Task: estimate the rigid-ion Morse (force field) result for NiSrO$_{2}$ (Cmcm, No. 63) (remark: doubtful: it relaxed to a cell whose proportions differ from the given one's by over 8%).
Answer: unit-cell volume (16 atoms) 235.6 Å³

Task: estimate the r2SCAN result for Mg2CdZn3Te6 (P3m1).
Answer: unit cell volume 303.4 Å³, number of atoms in the cell 12 and volume per atom 25.28 Å³

Task: estimate the r2SCAN result for Mg3Zn2Te5 (I-4m2).
Answer: cell volume 633.4 Å³, number of formula units Z 2 and volume per atom 31.67 Å³

Q: What does r2SCAN+D3(BJ) give for Sc4Sb2Se9 (Cm)?
A: The unit-cell volume (30 atoms) is 750.7 Å³.

Q: What does HSE06 give for Cu3Au-type SnPt$_{3}$?
A: The unit-cell volume is 64.80 Å³ and the number of formula units Z is 1.

Q: What does PET-MAD-S 1.6 (machine-learned potential) give for Ti$_{2}$Ag$_{3}$LiCs$_{4}$Te$_{8}$ (C2, No. 5)?
A: The volume of the conventional unit cell is 1303 Å³ and the number of atoms in the cell is 36.

Task: estimate the PBE result for β-cesium chloride.
Answer: cell volume V 353.4 Å³ and number of formula units Z 4

Task: estimate the LDA result for Ti2Mo (C2/m).
Answer: unit-cell volume (6 atoms) 92.88 Å³

Q: What does PBEsol give for InAl$_{11}$Sb$_{12}$ (Cm, No. 8)?
A: The unit cell volume is 1101 Å³, the number of atoms in the cell is 48 and the volume per atom is 22.94 Å³.

Q: What does r2SCAN+rVV10 give for BeMg$_{2}$Cl$_{6}$ (C2/c, No. 15)?
A: The unit-cell volume (36 atoms) is 878.4 Å³.

Task: estimate the r2SCAN+SOC result for AgRuWTi (P4mm, No. 99).
Answer: unit cell volume (4 atoms) 63.57 Å³ and volume per atom 15.89 Å³

Task: estimate the rev-vdW-DF2 result for PdV (Pmma, No. 51).
Answer: cell volume 56.04 Å³ and number of atoms in the cell 4

Q: What does HSE06 give for Pd$_{5}$S (C2/m, No. 12)?
A: The unit cell volume (12 atoms) is 177.8 Å³ and the volume per atom is 14.81 Å³.

Task: estimate the PBE result for Cr$_{4}$SiB$_{4}$ (P-4m2, No. 115).
Answer: volume of the unit cell 78.12 Å³ and number of formula units Z 1

Task: estimate the WC result for Sc$_{2}$CdO$_{4}$ (P-42m, No. 111).
Answer: unit cell volume 113.6 Å³ and number of formula units Z 1

Q: What does r2SCAN give for Dy2O2Te (I4/mmm)?
A: The volume of the conventional unit cell (10 atoms) is 190.3 Å³.

Task: estimate the PET-MAD-S 1.6+D3(BJ) (machine-learned potential) result for MoSrSe$_{4}$ (I4$_{1}$/a, No. 88).
Answer: volume of the unit cell (Z = 4) 688.6 Å³

Task: estimate the r2SCAN+rVV10 result for MgNa$_{2}$S$_{2}$ (P3m1, No. 156).
Answer: unit cell volume (Z = 1) 105.1 Å³

Q: What does SevenNet-l3i5 (machine-learned potential) give for Rh$_{2}$NpGe$_{2}$ (I4/mmm, No. 139)?
A: The unit cell volume is 179.5 Å³ and the number of formula units Z is 2.

Task: estimate the r2SCAN result for MnMoNb$_{6}$ (Cmmm, No. 65).
Answer: unit cell volume (16 atoms) 267.6 Å³

Q: What does PET-OMAD-S (machine-learned potential) give for Al$_{3}$In$_{3}$Sc$_{2}$N$_{8}$ (Cmm2, No. 35)?
A: The unit cell volume is 420.6 Å³, the number of formula units Z is 2 and the volume per atom is 13.15 Å³.

Task: estimate the r2SCAN+rVV10 result for Cd$_{5}$P$_{2}$I$_{4}$ (P31m, No. 157).
Answer: unit cell volume (11 atoms) 376.2 Å³

Q: What does MS-B86bl give for cinnabar mercury telluride (remark: doubtful: it relaxed to a cell whose proportions differ from the given one's by over 8%)?
A: The unit cell volume (6 atoms) is 237.7 Å³ and the volume per atom is 39.61 Å³.

Task: estimate the PET-OMat-S (machine-learned potential) result for PtMn$_{3}$N (P-4m2, No. 115) (remark: doubtful).
Answer: unit cell volume 63.08 Å³, number of formula units Z 1 and volume per atom 12.62 Å³